Computed values

1. SrIrCu$_3$ in No. 63: r2SCAN energy above hull 120 meV/atom, cohesive energy 4.15 eV/atom, states at Fermi level 0.42 per eV per atom, unenhanced Sommerfeld coefficient 4.95 mJ/(mol K²), density 9.16 g/cm³, formation energy with spin-orbit coupling -0.029 eV/atom